First-principles data

Within HSE06 + spin-orbit coupling, free carriers (electrons) in aluminium phosphate (space group No. 4) is found to have a Seebeck coefficient at 300 K (doping 1e+18 per cm³) of -420 μV/K, a Seebeck coefficient at 300 K (doping 1e+19 per cm³) of -228 μV/K and a Seebeck coefficient at 300 K (doping 1e+20 per cm³) of -76 μV/K.

Within r2SCAN + spin-orbit coupling, electrons in monoclinic GaTe (space group C2/m) is found to have a Seebeck coefficient at 300 K (doping 1e+18 per cm³) of -458 μV/K, a Seebeck coefficient at 300 K (doping 1e+19 per cm³) of -269 μV/K, a Seebeck coefficient at 300 K (doping 1e+20 per cm³) of -123 μV/K and a Seebeck coefficient at 300 K (doping 1e+21 per cm³) of -44 μV/K.

Within HSE06 + spin-orbit coupling, free carriers (electrons) in antiperovskite Sr3GeO (space group No. 62) is found to have a Seebeck coefficient at 300 K (doping 1e+18 per cm³) of -349 μV/K, a Seebeck coefficient at 300 K (doping 1e+19 per cm³) of -181 μV/K and a Seebeck coefficient at 300 K (doping 1e+20 per cm³) of -74 μV/K.

Within HSE06 + spin-orbit coupling, free carriers (electrons) in BaScS2F (space group No. 123) is found to have a Seebeck coefficient at 300 K (doping 1e+18 per cm³) of -420 μV/K, a Seebeck coefficient at 300 K (doping 1e+19 per cm³) of -228 μV/K, a Seebeck coefficient at 300 K (doping 1e+20 per cm³) of -78 μV/K and a Seebeck coefficient at 300 K (doping 1e+21 per cm³) of -23 μV/K.

Valence-band holes in Sr5Ca3Si4 (space group No. 6) was studied in HSE06 + spin-orbit coupling, where its Seebeck coefficient at 300 K (doping 1e+18 per cm³) equals 512 μV/K, its Seebeck coefficient at 300 K (doping 1e+19 per cm³) equals 317 μV/K, its Seebeck coefficient at 300 K (doping 1e+20 per cm³) equals 147 μV/K and its Seebeck coefficient at 300 K (doping 1e+21 per cm³) equals 49 μV/K.

Free carriers (electrons) in TiSnGeO6 (space group No. 163) was studied in HSE06 + spin-orbit coupling, where its Seebeck coefficient at 300 K (doping 1e+18 per cm³) equals -534 μV/K, its Seebeck coefficient at 300 K (doping 1e+19 per cm³) equals -338 μV/K, its Seebeck coefficient at 300 K (doping 1e+20 per cm³) equals -156 μV/K and its Seebeck coefficient at 300 K (doping 1e+21 per cm³) equals -47 μV/K.

Valence-band holes in magnesium germanium arsenide (space group No. 122) was studied in r2SCAN + spin-orbit coupling, where its Seebeck coefficient at 300 K (doping 1e+18 per cm³) equals 373 μV/K, its Seebeck coefficient at 300 K (doping 1e+19 per cm³) equals 204 μV/K, its Seebeck coefficient at 300 K (doping 1e+20 per cm³) equals 112 μV/K and its Seebeck coefficient at 300 K (doping 1e+21 per cm³) equals 46 μV/K.

Free carriers (electrons) in Ga2TiO5 (space group No. 15) was studied in r2SCAN + spin-orbit coupling, where its Seebeck coefficient at 300 K (doping 1e+18 per cm³) equals -634 μV/K, its Seebeck coefficient at 300 K (doping 1e+19 per cm³) equals -436 μV/K, its Seebeck coefficient at 300 K (doping 1e+20 per cm³) equals -239 μV/K and its Seebeck coefficient at 300 K (doping 1e+21 per cm³) equals -61 μV/K.

Free carriers (electrons) in calcium carbonate (space group No. 150) was studied in HSE06 + spin-orbit coupling, where its Seebeck coefficient at 300 K (doping 1e+18 per cm³) equals -556 μV/K, its Seebeck coefficient at 300 K (doping 1e+19 per cm³) equals -359 μV/K, its Seebeck coefficient at 300 K (doping 1e+20 per cm³) equals -176 μV/K and its Seebeck coefficient at 300 K (doping 1e+21 per cm³) equals -68 μV/K.

Within r2SCAN + spin-orbit coupling, valence-band holes in tungsten digermanide (space group No. 62) (remark: The undoped crystal's own electrons and holes change the coefficient by 10 μV/K or more up to 10²¹ per cm³ at 300 K, up to 10²¹ at 600 K and up to 10²¹ at 900 K, and the second set's often at heavier doping and lower temperature too. Those values hang on the overlap, and on giving electrons and holes the same relaxation time. HSE06 gives these bands no gap) is found to have a Seebeck coefficient at 300 K (doping 1e+19 per cm³) of 8 μV/K, a Seebeck coefficient at 300 K (doping 1e+20 per cm³) of 9 μV/K and a Seebeck coefficient at 300 K (doping 1e+21 per cm³) of 15 μV/K.

Free carriers (electrons) in Cu2SiSeS2 (space group No. 44) was studied in r2SCAN + spin-orbit coupling (remark: The undoped crystal's own electrons and holes change the coefficient by 10 μV/K or more up to 10¹⁸ per cm³ at 600 K and up to 10¹⁹ at 900 K, and the second set's often at heavier doping and lower temperature too. Those values hang on the gap, and on giving electrons and holes the same relaxation time. r2SCAN usually makes a gap too narrow. HSE06 gives these bands a gap of 1.26 eV), where its Seebeck coefficient at 300 K (doping 1e+18 per cm³) equals -484 μV/K, its Seebeck coefficient at 300 K (doping 1e+19 per cm³) equals -290 μV/K, its Seebeck coefficient at 300 K (doping 1e+20 per cm³) equals -126 μV/K and its Seebeck coefficient at 300 K (doping 1e+21 per cm³) equals -30 μV/K.

Valence-band holes in thallium pentaphosphide (space group No. 26) was studied in HSE06 + spin-orbit coupling, where its Seebeck coefficient at 300 K (doping 1e+18 per cm³) equals 589 μV/K, its Seebeck coefficient at 300 K (doping 1e+19 per cm³) equals 391 μV/K, its Seebeck coefficient at 300 K (doping 1e+20 per cm³) equals 205 μV/K and its Seebeck coefficient at 300 K (doping 1e+21 per cm³) equals 87 μV/K.

Free carriers (electrons) in Rb2PdC2 (space group No. 164) was studied in r2SCAN + spin-orbit coupling, where its Seebeck coefficient at 300 K (doping 1e+18 per cm³) equals -514 μV/K, its Seebeck coefficient at 300 K (doping 1e+19 per cm³) equals -318 μV/K, its Seebeck coefficient at 300 K (doping 1e+20 per cm³) equals -140 μV/K and its Seebeck coefficient at 300 K (doping 1e+21 per cm³) equals -39 μV/K.

Within HSE06 + spin-orbit coupling, free carriers (electrons) in La5YN6 (space group No. 12) is found to have a Seebeck coefficient at 300 K (doping 1e+18 per cm³) of -450 μV/K, a Seebeck coefficient at 300 K (doping 1e+19 per cm³) of -256 μV/K, a Seebeck coefficient at 300 K (doping 1e+20 per cm³) of -96 μV/K and a Seebeck coefficient at 300 K (doping 1e+21 per cm³) of -22 μV/K.

Within r2SCAN + spin-orbit coupling, valence-band holes in YbAgBi (space group No. 186) (remark: The undoped crystal's own electrons and holes change the coefficient by 10 μV/K or more up to 10²¹ per cm³ at 300 K, up to 10²¹ at 600 K and up to 10²¹ at 900 K, and the second set's often at heavier doping and lower temperature too. Those values, of which some even have their sign reversed, hang on the overlap, and on giving electrons and holes the same relaxation time. r2SCAN can close a real gap) is found to have a Seebeck coefficient at 300 K (doping 1e+18 per cm³) of -58 μV/K, a Seebeck coefficient at 300 K (doping 1e+19 per cm³) of -58 μV/K, a Seebeck coefficient at 300 K (doping 1e+20 per cm³) of -59 μV/K and a Seebeck coefficient at 300 K (doping 1e+21 per cm³) of -70 μV/K.

Valence-band holes in BiZnInS4 (space group No. 74) was studied in HSE06 + spin-orbit coupling, where its Seebeck coefficient at 300 K (doping 1e+18 per cm³) equals 646 μV/K, its Seebeck coefficient at 300 K (doping 1e+19 per cm³) equals 448 μV/K, its Seebeck coefficient at 300 K (doping 1e+20 per cm³) equals 258 μV/K and its Seebeck coefficient at 300 K (doping 1e+21 per cm³) equals 84 μV/K.